First-principles data

* ordered AuGa₁.₅Al₀.₅ in No. 115: r²SCAN wavelength at the reflectance minimum 580 nm, reflectivity at the dip 49 %
* LaCu₂Zn₄(101) surface in No. 139, 12.1 Å thick: MS-B86bl density of states within about 0.2 eV of the Fermi energy 0.488 states/eV per atom
* Fe₅Al₆ in No. 139: r2SCAN+rVV10 net magnetic moment μ 0.0 Bohr magnetons per atom
* Mn₅Ge₃(10-12) surface in No. 193, Ge-terminated, with Mn beneath: r²SCAN surface formation energy 1.1 J m⁻²
* amorphous Si50K30P15Na5 oxide: r2SCAN+rVV10 (remark: a learned potential made the glass) mean Born effective charge (BEC) on potassium atoms 1.17 e, mean Born effective charge (BEC) on sodium atoms 1.06 e, mean Born effective charge (BEC) on oxygen atoms -1.55 e, mean Born effective charge (BEC) on phosphorus atoms 3.16 e, mean Born effective charge (BEC) on silicon atoms 3.03 e
* Cs₂CdU₃S₈ in No. 160: r2SCAN+rVV10 valence-band effective DOS at 300 K 8.1e+20 per cm³, valence-band separation E_v1 − E_v2 within the VBM spin channel 0.00 eV, splitting between the highest spin-up and highest spin-down valence states 1.57 eV
* BaCaCu2Si2 in P-3m1: r²SCAN barium electric field gradient (V_zz) -15.4 ×10²¹ V/m², electric field gradient asymmetry η at the barium nucleus 0.00, magnitude of C_Q(Ba) 87.9 MHz, highest NQR transition frequency for Ba 44.0 MHz, calcium electric field gradient (V_zz) -1.12 ×10²¹ V/m², electric field gradient asymmetry η at the calcium nucleus 0.00
* Fe₃As₂ in No. 164: PBEsol lowest optical phonon frequency at Γ (imaginary shown as negative) 123.0 cm^-1
* In4Al3P6Sb in Cm: r²SCAN lowest optical phonon frequency at Γ (imaginary shown as negative) 55.64 cm^-1, mean high-frequency relative permittivity 9.122, polarization-averaged long-wavelength refractive index 3.020
* Cmcm YSi(001) on Ia-3 Mg3P2(110): r2SCAN+rVV10 (remark: this method failed a lab check: work of separation) ideal work of separation 1.10 J m⁻²
* Ti₄SnC₂P in No. 187: r²SCAN resistivity × MFP, worst axis 62.2 ×10⁻¹⁶ Ω m²
* NbRh₂Cu in No. 123: PBEsol lowest optical phonon frequency at Γ (imaginary shown as negative) 139.3 cm^-1, basal-plane resistivity due to electron-phonon scattering at 300 K 10.80 μΩ·cm, phonon-limited resistivity along the c axis at 300 K 13.04 μΩ·cm, electron-phonon coupling constant λ 0.156, 300 K electron mean free path 22.37 nm
* Sm₂Re₃Si₅ in No. 128: r²SCAN average Bader volume per Sm atom 17.3 Å^3, average Bader volume per Re atom 19.6 Å^3, average Bader volume per Si atom 15.2 Å^3
* NbPt₃ in No. 123: PET-MAD-S 1.6 (machine-learned potential) (remark: without LO-TO splitting) highest Γ-point phonon frequency 236 cm^-1
* Cs₅HBr₃F in No. 8: PBEsol lowest optical phonon frequency at Γ (imaginary shown as negative) 22.49 cm^-1, mean high-frequency relative permittivity 2.735, polarization-averaged long-wavelength refractive index 1.654
* Cu₂ZnSnS₄(110) surface in No. 82: r²SCAN surface formation energy 0.9 J m⁻²